DFT results

| crystal | symmetry | functional | result |
|---|---|---|---|
| Mn3VAs3 | C2/m | PBE | unit cell volume (28 atoms) 418.9 Å³ |
| Ta4AlC3 | P63/mmc | r²SCAN | unit cell volume 204.2 Å³; number of formula units Z 2 |